DFT results

According to HSE06, MgCu$_2$SiSSe$_3$ (No. 8) has a unit cell volume (Z = 2) of 340.7 Å³. According to PET-OMAD-S (machine-learned potential), InGaAlN$_3$ (No. 44) has a conventional cell volume (12 atoms) of 147.9 Å³. At the TM level, Al$_4$AsSb$_3$ (No. 115) shows a unit cell volume of 218.3 Å³ and a number of formula units Z of 1. According to PBE, LaYCuO$_4$ (No. 39) has a volume of the conventional unit cell (Z = 4) of 372.5 Å³. At the r2SCAN+rVV10 level, Cs$_7$In$_7$Al$_2$S$_{16}$ (No. 1) shows a volume of the unit cell (Z = 1) of 965.4 Å³. According to r2SCAN+U, MgFeV(P$_2$O$_7$)$_2$ (No. 1) has a unit-cell volume of 259.8 Å³ and a number of atoms in the cell of 21. At the r2SCAN level, LiNb$_7$O$_{12}$ (No. 14) shows a cell volume V (Z = 4) of 1011 Å³. At the PET-OMat-S (machine-learned potential) level, Y3NiGa3Si2 (P-62m) shows a unit-cell volume of 170.2 Å³ and a number of atoms in the cell of 9. At the r2SCAN+rVV10 level, RaAg$_2$BiSb (No. 129) shows a volume of the unit cell of 285.6 Å³ and a number of atoms in the cell of 10. According to PBEsol, Y2ScInN4 (Pmm2) has a unit-cell volume of 104.7 Å³, a number of atoms in the cell of 8 and a volume per atom of 13.09 Å³. At the r2SCAN+rVV10 level, AgRhCl$_4$ (No. 12) shows a unit cell volume of 261.0 Å³ and a number of formula units Z of 2. At the r2SCAN+rVV10 level, ScTi$_6$Cl$_{16}$ (No. 164) shows a unit cell volume of 484.2 Å³ and a number of formula units Z of 1. At the r2SCAN+rVV10 level, RbInBr$_6$ (No. 1) shows a unit cell volume (Z = 1) of 284.1 Å³. At the HSE06 level, BaCa$_4$Te$_5$ (No. 12) shows a conventional cell volume of 692.3 Å³ and a number of formula units Z of 2. According to r2SCAN, La$_4$PdAg$_3$ (No. 123) has a unit cell volume (Z = 1) of 216.0 Å³. At the r2SCAN+rVV10 level, K$_2$CuNiCl$_6$ (No. 14) shows a conventional cell volume of 439.6 Å³, a number of formula units Z of 2 and a volume per atom of 21.98 Å³. At the r2SCAN level, ScMn$_2$ (No. 63) shows a unit cell volume (Z = 8) of 415.2 Å³. At the r2SCAN level, ZnAs (No. 2) shows a conventional cell volume of 83.16 Å³ and a number of formula units Z of 2. At the EAM (force field) level, CuTaCo2 (P4/mmm) (remark: doubtful: it relaxed to a cell whose proportions differ from the given one's by over 8%) shows a unit-cell volume of 51.33 Å³, a number of formula units Z of 1 and a volume per atom of 12.83 Å³. According to r2SCAN, Ba2TbTaO6 (Fm-3m) has a cell volume V (40 atoms) of 610.8 Å³. According to LDA, arsenolite (As$_2$O$_3$) (No. 227) has a volume of the conventional unit cell (Z = 16) of 1181 Å³. According to PBEsol, Sc3InN4 (Pm-3m) has a volume of the unit cell of 92.12 Å³ and a number of formula units Z of 1. At the HSE06 level, Cs2N3Br (P4/mbm) shows a volume of the conventional unit cell (12 atoms) of 344.3 Å³. At the r2SCAN+U level, Mg$_2$FeO$_3$ (No. 12) shows a cell volume (Z = 2) of 115.3 Å³.